LDA predicts that N substituting for C (site 1 of 2) in Ti4C3Bi [P63/mmc] (4.17% N) has an average DOS within approximately ±0.4 eV of the Fermi level of 0.496 states/eV per atom.